Within r2SCAN, As2Ni2Y [P4/nmm] is found to have an E_above_hull of 47 meV/atom, a cohesive energy (E_coh) of 4.68 eV per atom, an electronic density of states at the Fermi level N(EF) of 0.33 per eV per atom, an unenhanced Sommerfeld coefficient γ of 3.95 mJ/(mol K²) and a mass density of 7.44 g/cc. Within r2SCAN, Ag3Ga4 [P-1] is found to have an E_above_hull of 57 meV/atom, a cohesive energy (E_coh) of 2.80 eV per atom, an electronic density of states at the Fermi level N(EF) of 0.28 per eV per atom, an unenhanced Sommerfeld coefficient γ of 4.55 mJ/(mol K²) and a mass density of 8.17 g/cc. TiSe2 [P63/mmc] was studied in PBEsol+DMFT, where its electronic specific-heat coefficient γ equals 1.494 mJ/(mol K²). Within r2SCAN, HPtTh [P21/m] is found to have an E_above_hull of 0.0 meV/atom, a cohesive energy (E_coh) of 5.65 eV per atom, an electronic density of states at the Fermi level N(EF) of 0.41 per eV per atom, an unenhanced Sommerfeld coefficient γ of 2.88 mJ/(mol K²), a mass density of 13.66 g/cc and a formation energy with SOC of -0.986 eV per atom. AgCs2S4Ta [Fddd] was studied in r2SCAN+rVV10, where its vib. entropy (50 K) equals 74.4 J/(mol K), its vib. entropy (100 K) equals 152.0 J/(mol K), its vib. entropy (200 K) equals 259.2 J/(mol K), its vib. entropy (298 K) equals 330.4 J/(mol K), its vib. entropy (600 K) equals 464.8 J/(mol K) and its vib. entropy (1000 K) equals 564.8 J/(mol K). Au3CuTi [Cm] (temperature: 300) was studied in PET-OMat, anharmonic (SCPH), at 300 K, on a structure that the potential relaxed and DFT didn't, where its MLIP-based SCPH volume V at T = 300 K equals 16.41 Å3/atom and its vibrational entropy at 300 K by SCPH in a learned potential equals 203.0 J/(mol K). La2PdTe [Cmcm] was studied in r2SCAN+rVV10, where its E_above_hull equals 85 meV/atom, its cohesive energy (E_coh) equals 5.10 eV per atom, its electronic density of states at the Fermi level N(EF) equals 0.67 per eV per atom, its unenhanced Sommerfeld coefficient γ equals 6.32 mJ/(mol K²), its mass density equals 7.16 g/cc and its formation energy with SOC equals -1.244 eV per atom. Within r2SCAN, HfSnY [P4/nmm] is found to have an E_above_hull of 17 meV/atom, a cohesive energy (E_coh) of 5.21 eV per atom, an electronic density of states at the Fermi level N(EF) of 0.57 per eV per atom, an unenhanced Sommerfeld coefficient γ of 4.05 mJ/(mol K²), a mass density of 8.28 g/cc and a formation energy with SOC of -0.629 eV per atom. Within PBEsol+DMFT, C12H12Br4CuN2 [P-1] is found to have an electronic specific-heat coefficient γ of 7.84 mJ/(mol K²). Ba2AuGa7 [P4mm] was studied in r2SCAN, where its E_above_hull equals 6 meV/atom, its cohesive energy (E_coh) equals 3.28 eV per atom, its electronic density of states at the Fermi level N(EF) equals 0.28 per eV per atom, its unenhanced Sommerfeld coefficient γ equals 6.7 mJ/(mol K²), its mass density equals 7.09 g/cc and its formation energy with SOC equals -0.551 eV per atom. cubic perovskite NbO3Sr [Pm-3m] was studied in PBEsol+DMFT, where its electronic specific-heat coefficient γ equals 4.130 mJ/(mol K²). Within r2SCAN+rVV10, SSi [Cmc21] is found to have a vib. entropy (50 K) of 5.2 J/(mol K), a vib. entropy (100 K) of 15.2 J/(mol K), a vib. entropy (200 K) of 33.6 J/(mol K), a vib. entropy (298 K) of 48.2 J/(mol K), a vib. entropy (600 K) of 79.2 J/(mol K) and a vib. entropy (1000 K) of 103.8 J/(mol K). Within r2SCAN, Ba3Zn8 [Immm] is found to have an E_above_hull of 43 meV/atom, a cohesive energy (E_coh) of 1.82 eV per atom, an electronic density of states at the Fermi level N(EF) of 0.69 per eV per atom, an unenhanced Sommerfeld coefficient γ of 17.9 mJ/(mol K²) and a mass density of 5.57 g/cc. Within PBEsol+DMFT, AuCoOSr2 [P4/mmm] is found to have an electronic specific-heat coefficient γ of 93.25 mJ/(mol K²). Within r2SCAN, harmonic, ClEr3O4 [Cmcm] is found to have a high-to-low edge ratio of the lowest-lying vibrational band gap at the r2SCAN level (1 if no gap opens) of 1.19, a phonon zero-point energy computed with the r2SCAN functional of 54.1 meV/atom and a harmonic vibrational entropy at 298 K from r2SCAN of 203.2 J/(mol K). Within r2SCAN, CeO2Sb2UZn2 [P4mm] is found to have an E_above_hull of 50 meV/atom, a cohesive energy (E_coh) of 4.62 eV per atom, an electronic density of states at the Fermi level N(EF) of 0.07 per eV per atom, an unenhanced Sommerfeld coefficient γ of 1.20 mJ/(mol K²), a mass density of 7.90 g/cc and a formation energy with SOC of -1.707 eV per atom.